Computed values

We ran r²SCAN+rVV10 on CuSnSbSe3 (P21/m) and found that its energy above the ground-state hull is 76 meV per atom, its atomisation energy per atom is 3.34 eV per atom, its density is 6.12 g/cm^3 and its formation energy with SOC is -0.251 eV per atom.
When the Ti5Zn4Al (110) surface (P4/mmm) (5.9 Å thick layer) is calculated with HSE06 hybrid DFT (remark: doubtful), the work function φ is 3.91 eV.
When Sc6MgMn2 (Immm) is calculated with r2SCAN meta-GGA, the n(Sc 3d) per atom summed over filled states is 1.9, the centroid of the occupied Sc 3d PDOS (E_F = 0) is -1.03 eV, the n(Mn 3d) per atom summed over filled states is 5.7 and the centroid of the occupied Mn 3d PDOS (E_F = 0) is -2.75 eV.
We ran MACE-MPA-0 (machine-learned potential) on Ag2MnSnS4 (I-42m) and found that its ω_max(Γ) of the simulation cell is 356.1 cm^-1.
We ran DFT-LDA on Hg4PbSe4Te (Imm2) and found that its mean atomic volume is 30.9 Å³ per atom.
We ran r²SCAN+U on double perovskite Ca2CrMoO6 and found that its average QTAIM atomic volume of Ca is 11.3 Å³, its average QTAIM atomic volume of Cr is 7.6 Å³, its average QTAIM atomic volume of Mo is 9.1 Å³ and its average QTAIM atomic volume of O is 12.3 Å³.
When SrPtGe3 (I4mm) is calculated with optB88-vdW, the formation energy from the elements is -0.61 eV per atom.
When C5H5NO3S (P21/c) is calculated with r²SCAN+D3(BJ), the lowest Γ-point phonon frequency excluding acoustic modes (imaginary reported as negative) is 19.55 cm^-1.
We ran DFT-LDA on YTlSnI6 (P312) and found that its mean atomic volume is 40.8 Å³ per atom.
When FePd8 (I4/mmm) (spins alternating (110) planes) is calculated with GGA-PBEsol, the N(E) within ~0.4 eV of E_F is 1.161 states/eV per atom, the highest spin moment of any atom is 3.290 μ_B and the energy difference E − E(FM start) is 61.48 meV per Fe atom.
When Pd14SnSb (P4/mmm) is calculated with r2SCAN meta-GGA, the modulus of elasticity in shear is 44.6 GPa, the E is 123 GPa, the Poisson's coefficient ν is 0.38, the density is 11.6 g/cm^3, the hydrostatic bulk modulus is 176 GPa and the universal elastic anisotropy index is 1.7.
We ran r2SCAN meta-GGA on LaIr2Sn2 (I4/mmm) (at the lattice parameters of LaIr2Ga2) and found that its compression modulus is 252 GPa.
We ran r2SCAN meta-GGA on Hf2Ta2Ru (I4/mmm) and found that its colour parameter L* is 78, its CIE a* is -2, its CIELAB b* (+ yellow, − blue) is 2 and its C* is 2.
We ran r²SCAN+rVV10 on Ba6N3H2I (P-3m1) and found that its energy above the ground-state hull is 19 meV per atom, its atomisation energy per atom is 3.73 eV per atom, its density is 5.28 g/cm^3 and its formation energy with SOC is -0.907 eV per atom.
When Tl2SrHgBr6 (R3) is calculated with r²SCAN+rVV10, the calculated bandgap is 2.63 eV.
We ran r2SCAN meta-GGA on La3W2N6 (I4/mmm) and found that its avg. Bader charge (La) is 1.85 e, its avg. Bader charge (W) is 2.08 e and its avg. Bader charge (N) is -1.62 e.
When γ-magnesium orthogermanate (temperature: 300, grain: 50, mass of: Ge, mass: 28.1) is calculated with Boltzmann equation in r²SCAN, with Ge's mass set to 28.1, the r2SCAN Boltzmann-transport lattice thermal conductivity κ_lat at 300 K, averaged over x, y and z, with the mass of one element artificially changed is 42.45 W/m·K, the r2SCAN Boltzmann-transport lattice thermal conductivity κ_l along the best-conducting direction at 300 K after mass substitution on one element is 42.45 W/m·K, the κ_lat along the lowest-conductivity axis (T = 300 K, BTE, r²SCAN, mass of one atomic species changed) is 42.45 W/m·K, the r2SCAN-BTE phonon thermal conductivity anisotropy factor (highest/lowest direction) at 300 K after changing the atomic mass of one element is 1.00, the mean phonon thermal conductivity of the isotopically pure crystal at 300 K from the Boltzmann transport equation in r2SCAN, with the mass of one element altered is 44.44 W/m·K and the average phonon linewidth-to-frequency ratio at 300 K from the r2SCAN Boltzmann transport equation with the mass of one element modified is 0.71 %.
When a-In0.41Sn0.36Al0.23O1.68 is calculated with r²SCAN+rVV10 (remark: a learned potential made the glass), the harmonic c_V at 500 K is 0.483 J g⁻¹ K⁻¹ and the harmonic c_V at 600 K is 0.500 J g⁻¹ K⁻¹.
When HfTiO4 (orthorhombic, Pbcn) is measured, the refractive index is 2.2 (film, at 550 nm, annealed, XPS Hf:Ti 0.38:0.62). When HfTiO4 (I41md) is calculated with r²SCAN+D3(BJ)-ATM, the lowest Γ-point phonon frequency excluding acoustic modes (imaginary reported as negative) is 71.34 cm^-1, the orientationally averaged electronic relative permittivity ε_r,∞ is 5.570, the direction-averaged n(0) is 2.360 and the refractive index difference n_e − n_o is 0.153.
When Pr2Ta2O7Cl2 (C2/m) is calculated with r2SCAN meta-GGA (remark: 4f levels left out), the calculated dE_g^dir/d ln V is -2.41 eV and the hydrostatic bulk modulus is 134 GPa.
When SrPdGeSi2 (I4mm) is calculated with r2SCAN meta-GGA, the elastic constant C11 is 129 GPa, the elastic constant C12 is 66.0 GPa, the elastic constant C13 is 62.3 GPa, the elastic constant C33 is 141 GPa, the elastic constant C44 is 51.5 GPa and the elastic constant C66 is 39.6 GPa.
When Sr3Pd2Au2Sn4 (Immm) is calculated with r2SCAN meta-GGA, the colour parameter L* is 75, the CIE a* is -1, the CIELAB b* (+ yellow, − blue) is 8 and the C* is 8.
We ran r2SCAN meta-GGA on ordered Zr0.5Ti0.5Nb7 (Cmmm) and found that its calculated bandgap is 0.00 eV.
We ran HISS on C incorporated on the N sublattice (C(N)) (site 5 of 8) in WMo2CrN4 (P3m1) (12.5% C-doped) (remark: doubtful: the average over energy may be far from the value at the Fermi level itself, and can even change the other way) and found that its N(E) within ~0.4 eV of E_F is 0.244 states/eV per atom.
We ran r²SCAN+rVV10 on Ag2Ga2Te3Se (C2) (300 K) and found that its phonon frequency below which 50% of the heat is carried for a grain size of 100 nm is 37 cm^-1 and its phonon frequency below which 90% of the heat is carried for a grain size of 100 nm is 87 cm^-1.
We ran r2SCAN meta-GGA on VPd9Zn2 (P4/mmm) and found that its log-log slope of magnetic moment versus volume is 2.33 and its hydrostatic bulk modulus is 175 GPa.
When NiCuSi (P6_3/mmc) is calculated with r2SCAN meta-GGA, the mean atomic volume is 11.2 Å³ per atom.
We ran r2SCAN meta-GGA on LiNdGe (P-62m) and found that its modulus of elasticity in shear is 42.0 GPa, its E is 102 GPa, its Poisson's coefficient ν is 0.21, its density is 5.53 g/cm^3, its hydrostatic bulk modulus is 57.7 GPa and its universal elastic anisotropy index is 0.28.
We ran r²SCAN + spin-orbit coupling on Ba2OsN4 (P2_1/m) and found that its hole-band spin splitting is 0.00 meV, its k-linear spin-splitting coefficient of the valence band is 0.00 eV Å, its CB spin splitting is 0.00 meV and its spin-splitting parameter α of the conduction band is 0.00 eV Å.
We ran HSE06 hybrid DFT on PdAgZnIn (F-43m) and found that its formation energy from the elements is -0.37 eV per atom.
We ran r2SCAN meta-GGA on lithium hexafluoroarsenate (LiAsF6) (R-3) and found that its energy above the ground-state hull is 0.0 meV per atom, its atomisation energy per atom is 3.80 eV per atom and its density is 3.53 g/cm^3.
We ran r²SCAN+rVV10 shifted to the HSE06 gap on C7H6AgF3N4O3S (P2_1) and found that its static index of refraction (electronic only) is 1.71, its electronic part of the relative permittivity (ε_el) is 2.91, its refractive index at 589 nm is 1.74, its optical anisotropy Δn in the long-wavelength limit is 0.273, its birefringence Δn at 589 nm is 0.301 and its Abbe number V_d is 32.